formula & space group & system & measured & theory & remark & result \\
\hline
V2BC & Amm2 & - & - & PBEsol+DMFT & - & linear specific heat coefficient γ 6.060 mJ/(mol K²) \\
a-Co-Fe-B-Si (27 at.% Fe, 12 at.% B and 8 at.% Si, balance Co) & - & - & - & r2SCAN meta-GGA & a learned potential made the glass & lattice vibrational entropy at 300 K 3.18 k_B per atom; vibrational zero-point energy 44.9 meV per atom \\
Ti2MoCo & Fm-3m & - & - & PBEsol+DMFT & - & linear specific heat coefficient γ 12.596 mJ/(mol K²) \\
Cu3Sn with 6/30 substitution of Cu atoms by Zn & - & - & - & r2SCAN meta-GGA & it fails the test of stability & reaction volume change ΔV/V0 (elements → compound) -7.95 %; energy of formation ΔEf 0.0189 eV/atom; E_hull (compound itself excluded from the hull) 0.077 eV/atom \\
VP & P-6m2 & - & - & r2SCAN meta-GGA & - & average linear thermal expansion coefficient at 300 K 7.337 ppm/K; Grüneisen coefficient at a temperature of 300 K 1.435; heat capacity Cp at 300 K 42.58 J/(mol K); entropy at 298.15 K 38.00 J/(mol K) \\
NbCrIr6 & P4/mmm & - & - & PBEsol+DMFT & - & linear specific heat coefficient γ 36.032 mJ/(mol K²) \\
melt-quenched amorphous Ge-Se-Si (30 at.% Se and 26 at.% Si, balance Ge) & - & - & - & r2SCAN+rVV10 & a learned potential made the glass & lattice vibrational entropy at 300 K 3.96 k_B per atom; vibrational zero-point energy 37.2 meV per atom \\
Ti2TaIr & Ama2 & - & - & r2SCAN meta-GGA & - & hull distance 0.0 meV per atom; E_coh 6.71 eV atom⁻¹; Fermi-level density of states 0.73 per eV per atom; γ_band 6.84 mJ/(mol K²); volumetric mass density 12.15 g/cm3; SOC-corrected formation energy -0.617 eV atom⁻¹ \\
Ho3ScO6 & R-3 & - & - & r2SCAN meta-GGA & - & Cv (T = 50 K) 31 J/(mol K); Cv (T = 100 K) 81 J/(mol K); Cv (T = 200 K) 160 J/(mol K); Cv (T = 298 K) 199 J/(mol K); Cv (T = 600 K) 235 J/(mol K); Cv (T = 1000 K) 244 J/(mol K) \\
Cu2GeTeS2 & Imm2 & - & - & a learned potential, harmonic, at constant volume, without any electrons' part, on a structure that the potential relaxed and DFT didn't & - & lattice specific heat Cv at 298 K (harmonic phonons, ML potential) 137.4 J/(mol K) \\
WNi2Cu & P4/mmm & - & - & PBEsol+DMFT & - & linear specific heat coefficient γ 6.052 mJ/(mol K²) \\
Mg4P6N12Te & I-43m & - & - & r2SCAN meta-GGA & - & Cv (T = 50 K) 32 J/(mol K); Cv (T = 100 K) 106 J/(mol K); Cv (T = 200 K) 242 J/(mol K); Cv (T = 298 K) 338 J/(mol K); Cv (T = 600 K) 481 J/(mol K); Cv (T = 1000 K) 536 J/(mol K) \\
chalcopyrite CuInTe2 & - & - & standard entropy = 180.8 J/(mol K) (298 K, integrated from measured Cp, low-temperature calorimetry) & r2SCAN+rVV10 & - & S_vib at 50 K 31.2 J/(mol K); S_vib at 100 K 74.0 J/(mol K); S_vib at 200 K 134.0 J/(mol K); S_vib at 298 K 172.0 J/(mol K); S_vib at 600 K 240.4 J/(mol K); S_vib at 1000 K 291.2 J/(mol K) \\
HfZrCo2Zn & Imm2 & +0.75% strain applied along the [010] axis & - & PBEsol+DMFT & - & linear specific heat coefficient γ 12.030 mJ/(mol K²) \\
GeReS3 & P21/c & element: Ge & - & a learned potential, harmonic, on a structure that the potential relaxed and DFT didn't & - & upper-to-lower edge frequency ratio of the lowest phonon band gap (machine-learning potential, 1 if no gap) 1.06; MLIP zero-point energy E_ZPE 46.0 meV per atom; vibrational entropy at 298 K from a machine-learning potential 131.0 J/(mol K); Ge-projected average phonon frequency ⟨ω⟩ (ML potential) 148 cm⁻¹; rms displacement of Ge along one axis at 298 K from a machine-learned potential 0.118 Å \\
beta-Si3N4 & - & - & heat capacity = 98 J/(mol K) (ceramic, hot-pressed, >95% Si3N4) & r2SCAN, harmonic, at constant volume & - & harmonic phonon specific heat Cph at 298 K using the r2SCAN functional 91.0 J/(mol K) \\
CaLaN4 & C2 & - & - & r2SCAN, harmonic, at constant volume & - & harmonic phonon specific heat Cph at 298 K using the r2SCAN functional 116.4 J/(mol K) \\
melt-quenched amorphous Si-W (44 at.% W, balance Si) & - & - & - & r2SCAN meta-GGA & a learned potential made the glass & DOS(EF) 0.40 per eV per atom; Sommerfeld parameter γ without mass enhancement 1.14 ×10⁻⁴ k_B/K per atom \\
MnNbF6 & P-1 & - & - & r2SCAN+U & - & Cv (T = 50 K) 44.8 J/(mol K); Cv (T = 100 K) 96.0 J/(mol K); Cv (T = 200 K) 148.8 J/(mol K); Cv (T = 298 K) 171.2 J/(mol K); Cv (T = 600 K) 191.2 J/(mol K); Cv (T = 1000 K) 196.8 J/(mol K) \\
WC-type NbN & - & at p = 7.5 GPa & NbN (phase not stated) at ambient pressure: linear thermal expansion coefficient = 10.1 10⁻⁶/K (293 to 543 K), heat capacity = 38.99 J/(mol K) (298.15 K) & DFT (PBEsol) & - & lowest zone-center optical phonon frequency (negative if imaginary) 545.2 cm⁻¹; average linear thermal expansion coefficient at 300 K 3.691 ppm/K; in-plane (⊥ c) coefficient of linear thermal expansion at 300 K 3.879 ppm/K; c-axis coefficient of thermal expansion (CTE) at 300 K 3.316 ppm/K; Grüneisen coefficient at a temperature of 300 K 1.437; heat capacity Cp at 300 K 35.88 J/(mol K) \\
CaPtCuGa2 & P4/nmm & - & - & r2SCAN meta-GGA & - & hull distance 18 meV per atom; E_coh 4.13 eV atom⁻¹; Fermi-level density of states 0.41 per eV per atom; γ_band 4.85 mJ/(mol K²); volumetric mass density 7.97 g/cm3; SOC-corrected formation energy -0.653 eV atom⁻¹ \\
CaAgAsO4 & Cmcm & - & - & r2SCAN meta-GGA & - & Cv (T = 50 K) 33.6 J/(mol K); Cv (T = 100 K) 71.4 J/(mol K); Cv (T = 200 K) 114.8 J/(mol K); Cv (T = 298 K) 136.5 J/(mol K); Cv (T = 600 K) 161.7 J/(mol K); Cv (T = 1000 K) 169.4 J/(mol K) \\
HfTiGa2 & I41md & - & - & r2SCAN meta-GGA & - & hull distance 42 meV per atom; E_coh 4.71 eV atom⁻¹; Fermi-level density of states 0.35 per eV per atom; γ_band 3.36 mJ/(mol K²); volumetric mass density 8.67 g/cm3; SOC-corrected formation energy -0.524 eV atom⁻¹ \\
Ca2ScPt2 & C2/c & - & - & r2SCAN meta-GGA & - & hull distance 55 meV per atom; E_coh 4.87 eV atom⁻¹; Fermi-level density of states 0.55 per eV per atom; γ_band 6.50 mJ/(mol K²); volumetric mass density 7.09 g/cm3; SOC-corrected formation energy -0.932 eV atom⁻¹ \\